Calculated properties

Within PBEsol, cubic Fe1 Mn1 Nb2 (space group Fm-3m) is found to have a cell volume V (16 atoms) of 222.1 Å³ and a volume per atom of 13.88 Å³.